Simulation summary

SnS (space group P63/mmc) by RPA@r2SCAN (remark: doubtful: it includes the strain energy of another functional's geometry) => ΔE (vs. Imm2 phase) 97.63 meV per atom